First-principles data

* CaF2(110)/GaP(110) interface: r2SCAN+rVV10 work of separation 0.807 J/m², minimum interfacial distance 2.03 Å, interfacial dipole -2.68 eV
* TaB2(10-11)/Cu(111) interface, fit 2: r2SCAN+rVV10 work of separation 3.28 J/m², minimum interfacial distance 2.10 Å, ΔΦ (TaB2 relative to Cu) -0.428 eV
* BaNiO3(10-10)/Sr3P2O8(0001) interface: r2SCAN+rVV10 work of separation 0.83 J/m², minimum interfacial distance 2.65 Å, interfacial dipole -0.45 eV
* I4/mcm Mo2B(211) on P-6m2 WC(10-10): r2SCAN+rVV10 work of separation 5.31 J/m², minimum interfacial distance 1.61 Å, ΔΦ (Mo2B relative to WC) -0.648 eV
* LuMg(110)/ZnO(11-20) interface: r2SCAN+rVV10 (remark: this method failed a lab check: work of separation) work of separation 3.40 J/m²
* HfC(100)/AlB2-type YSi2(10-10) interface: r2SCAN+rVV10 work of separation 1.92 J/m², minimum interfacial distance 1.84 Å, ΔΦ (HfC relative to YSi2) -0.421 eV
* ThN(100)/SrBi2O4(100) interface: r2SCAN+rVV10 (remark: this method failed a lab check: work of separation) work of separation 2.78 J/m²
* K2PtCl4(001)/rhombohedral Al2O3(01-12) interface: r2SCAN+rVV10 work of separation 0.341 J/m², minimum interfacial distance 2.50 Å, interfacial dipole -2.94 eV